Bi4TeSe5 in Cm / SevenNet-0+D3(BJ) (machine-learned potential) / volume of the unit cell 586.9 Å³ / number of formula units Z 2
Hg3S2Se in C2 / PET-OMAD-S+D3(BJ) (machine-learned potential) / unit-cell volume (24 atoms) 533.9 Å³
Ti3VCr2N6 in C2/m / r2SCAN+rVV10 / volume of the unit cell 220.5 Å³ / number of atoms in the cell 24
HfNb2O7 in P21/c / r2SCAN+rVV10 / cell volume V 484.8 Å³ / number of formula units Z 4 / volume per atom 12.12 Å³
CsGaS2-mC16 / r2SCAN / unit-cell volume 505.0 Å³ / number of atoms in the cell 16
In4Al3NAs6 in R3m / r2SCAN / unit cell volume (hexagonal axes) 1011 Å³ / number of atoms in the cell 42
beta-SrCN2 / PET-OMAD-S (machine-learned potential) / conventional cell volume (hexagonal axes, Z = 3) 202.1 Å³
NbCr6Ge6 in P6/mmm / PET-OMat-S (machine-learned potential) / unit cell volume 180.0 Å³ / number of atoms in the cell 13
La4Ni3Bi8 in P-4m2 / r2SCAN+rVV10 / cell volume 411.8 Å³ / number of formula units Z 1 / volume per atom 27.45 Å³
SnZrTiSe6 in Cm / r2SCAN+rVV10 / unit cell volume (Z = 2) 451.3 Å³
Sr2CuTeO6 in I4/m / r2SCAN+U+rVV10 / conventional cell volume 248.4 Å³ / number of formula units Z 2
AgCdI3 in Cc / HSE06 / volume of the conventional unit cell (Z = 4) 826.8 Å³
Ti2RuAl in Immm / MS2 / unit-cell volume 121.5 Å³ / number of atoms in the cell 8 / volume per atom 15.18 Å³
Zr2Co4AlSn in P4/mmm / PBE / conventional cell volume 118.2 Å³ / number of formula units Z 1
CaAuSn in Imm2 / r2SCAN / unit cell volume (Z = 4) 288.0 Å³
TiIrO3 in R3c / PBEsol / conventional cell volume (hexagonal axes) 316.6 Å³ / number of atoms in the cell 30